HSE run on barium yttrium zinc oxide (BaY2ZnO5) [Pnma] finished: ε∞ = 3.97, refractive index = 1.99, n_max − n_min = 0.018, below-bandgap Fresnel reflectance = 0.110, electronic contribution to the polarizability = 14.8 Å³ per formula unit
GGA-PBEsol run on cobalt nitride (Co2N), (100) slab, around 8 Å in thickness finished: work function = 4.56 eV
r2SCAN+rVV10 run on sodium scandium chromium telluride (Na3ScCr2Te6) [C2/m] finished: conduction-band effective mass along a = 1.8 m_e, electron mass parallel to the b-axis = 1.9 m_e
r2SCAN+rVV10 run on Sn2Pb2SeTe3 [R3m] (remark: doubtful) finished: hole effective mass (harmonic mean over directions) = 0.072 m_e
r²SCAN run on HoIrGe2 [Immm] finished: average interband ε₂ between 800 and 2500 nm = 24
r²SCAN run on Ca-Au-In compound CaAuIn5 [P4/mmm] finished: PDOS(EF) of calcium 3d orbitals per eV per atom of Ca = 0.32, PDOS(EF) of gold 5d orbitals per eV per atom of Au = 0.11, PDOS(EF) of indium 5s orbitals per eV per atom of In = 0.11, PDOS(EF) of indium 5p orbitals per eV per atom of In = 0.34
r2SCAN+U run on rubidium zinc nickel fluoride (Rb3Zn2NiF9) [P-3m1] finished: F 2p orbital occupancy per atom = 5.8, VBM-referenced center of mass of the occupied F 2p partial DOS = -2.54 eV
r²SCAN run on Mg2PdBi [P4/mmm] finished: electric field gradient Vzz at Mg = 0.63 ×10²¹ V/m², Mg-site field-gradient asymmetry parameter = 0.00, magnitude of CQ(Mg) = 3.04 MHz, position of the highest-frequency peak in the magnesium NQR spectrum = 0.912 MHz, electric field gradient Vzz at Pd = 3.64 ×10²¹ V/m², Pd-site field-gradient asymmetry parameter = 0.00
GGA-PBEsol run on Mg2Hg2SSe3 [R3m] finished: volume per atom = 26.6 Å³/atom
r2SCAN+rVV10 run on thallium lead mercury chloride (Tl2PbHgCl4) [C2/m] finished: hole eff. mass (b direction) = 0.38 m_e, hole mass 6° off the a-axis = 0.50 m_e, hole mass 6° off the ab-plane normal = 1.2 m_e
r2SCAN+rVV10 run on lanthanum silver telluride (LaAgTe2) [P2/m] finished: bulk elastic modulus = 38 GPa
r2SCAN+rVV10 run on La4N2S3 [C2/m] finished: electron effective mass = 1.10 m_e
r²SCAN run on NbSi2 contact on O-terminated diamond(111) finished: γ_int = -2.80 J m-2
r2SCAN+SOC run on Pr-Cu-Sn compound PrCuSn [P63/mmc], n-type carriers (remark: The undoped crystal's own electrons and holes change the coefficient by 10 μV/K or more up to 10²¹ per cm³ at 300 K, up to 10²¹ at 600 K and up to 10²¹ at 900 K, and the second set's often at heavier doping and lower temperature too. Those values hang on the overlap, and on giving electrons and holes the same relaxation time. r2SCAN can close a real gap. In the DFT code and without spin-orbit coupling, HSE06 gives these bands no gap) finished: maximum PF/τ at 300 K = 0.96 ×10¹⁰ W/(m K² s), maximum PF/τ at 600 K = 5.2 ×10¹⁰ W/(m K² s), maximum PF/τ at 900 K = 11 ×10¹⁰ W/(m K² s)
r²SCAN run on Cu-Ga-Al compound CuGa2Al6 [Immm] finished: unscreened plasma energy of the conduction electrons = 6.38 eV, minimum unscreened plasma energy over polarizations = 6.13 eV, first (lowest) plasmon energy = 15.01 eV, solar absorptance of an opaque sample = 35 %, visible light transmission (VLT) through a 10 nm film = 6 %, width of the hyperbolic region = 0.00 eV
HSE run on alpha-quartz GeO2 [P3121], vacancy of O next to a vacancy of O finished: binding energy Eb ((V_O-V_O)^0 formed from V_O^0 + V_O^0, > 0 is attractive) = 0.10 eV